We ran DFT-r2SCAN on barite-type BaBeF4 and found that its energy above hull (E_hull) is 0.0 meV/atom, its cohesive energy is 5.50 eV atom⁻¹ and its calculated density is 4.49 g/cm3.
When K5LiGe2O7 in P21/c, No. 14 is calculated with DFT-r2SCAN, the energy above hull (E_hull) is 0.0 meV/atom, the cohesive energy is 4.17 eV atom⁻¹ and the calculated density is 3.11 g/cm3.
We ran r2SCAN+rVV10 on Ag8GeTe6 in Pmn21 and found that its energy above hull (E_hull) is 7 meV/atom, its cohesive energy is 3.03 eV atom⁻¹, its calculated density is 7.27 g/cm3 and its DFT+SOC formation energy is -0.061 eV atom⁻¹. In the lab, Ag8GeTe6 (γ, F-43m) shows a formation enthalpy of -221 kJ/mol (298 K, EMF). In the lab, Ag8GeTe6 (γ, cubic, F-43m) shows a density of 7.304 g/cm³ (X-ray density).
We ran r2SCAN+rVV10 on Cs3Sc2USe6 in C2/m, No. 12 and found that its energy above hull (E_hull) is 13 meV/atom, its cohesive energy is 4.52 eV atom⁻¹, its calculated density is 5.45 g/cm3 and its DFT+SOC formation energy is -1.765 eV atom⁻¹.
We ran r2SCAN+rVV10 on KNaZrCl6 in P-31c, No. 163 and found that its energy above hull (E_hull) is 17 meV/atom, its cohesive energy is 4.00 eV atom⁻¹ and its calculated density is 2.33 g/cm3.
When C12H8F6O3 in P-1, No. 2 is calculated with r2SCAN+rVV10, the energy above hull (E_hull) is 282 meV/atom, the cohesive energy is 4.99 eV atom⁻¹ and the calculated density is 1.87 g/cm3.
We ran DFT-r2SCAN on V2Ru2SbAs in Pm, No. 6 and found that its energy above hull (E_hull) is 42 meV/atom, its cohesive energy is 4.93 eV atom⁻¹, its calculated density is 8.17 g/cm3 and its DFT+SOC formation energy is -0.371 eV atom⁻¹.
When Pt2In14Ga3O8F15 in R-3, No. 148 is calculated with DFT-r2SCAN, the energy above hull (E_hull) is 0.0 meV/atom, the cohesive energy is 4.23 eV atom⁻¹, the calculated density is 6.52 g/cm3 and the DFT+SOC formation energy is -2.099 eV atom⁻¹.
We ran r2SCAN+rVV10 on Ca2CdCl6 in C2/m, No. 12 and found that its energy above hull (E_hull) is 31 meV/atom, its cohesive energy is 3.83 eV atom⁻¹ and its calculated density is 2.81 g/cm3.
When K2WCl6 in C2/m, No. 12 is calculated with r2SCAN+U+rVV10, the energy above hull (E_hull) is 0.0 meV/atom and the calculated density is 3.36 g/cm3.
When Li4RaP2 in R-3m, No. 166 is calculated with DFT-r2SCAN, the energy above hull (E_hull) is 0.0 meV/atom, the cohesive energy is 2.97 eV atom⁻¹, the calculated density is 3.75 g/cm3 and the DFT+SOC formation energy is -0.889 eV atom⁻¹.
We ran r2SCAN+rVV10 on ScTaS4 in P2/m, No. 10 and found that its energy above hull (E_hull) is 18 meV/atom, its cohesive energy is 5.67 eV atom⁻¹, its calculated density is 4.63 g/cm3 and its DFT+SOC formation energy is -1.526 eV atom⁻¹.
We ran r2SCAN+rVV10 on SnS in P212121 and found that its energy above hull (E_hull) is 24 meV/atom, its cohesive energy is 3.77 eV atom⁻¹, its calculated density is 4.94 g/cm3 and its DFT+SOC formation energy is -0.488 eV atom⁻¹. Experimentally, SnS (Pnma) has a cohesive energy of 682 kJ/mol (heats of formation), a density of 5.08 g/cm³ (288 to 298 K) and a formation enthalpy of -100 kJ/mol, or -0.518 eV/atom (298 K).
When RbYCuBr5 in C2/c, No. 15 is calculated with r2SCAN+rVV10, the energy above hull (E_hull) is 53 meV/atom, the cohesive energy is 3.72 eV atom⁻¹ and the calculated density is 4.04 g/cm3.
We ran r2SCAN+rVV10 on BaAg2OsBr8 in P-1 and found that its energy above hull (E_hull) is 50 meV/atom, its cohesive energy is 3.24 eV atom⁻¹, its calculated density is 5.70 g/cm3 and its DFT+SOC formation energy is -0.828 eV atom⁻¹.
When CuTeF6 in Cc, No. 9 is calculated with r2SCAN+U, the energy above hull (E_hull) is 65 meV/atom, the calculated density is 4.41 g/cm3 and the DFT+SOC formation energy is -2.034 eV atom⁻¹.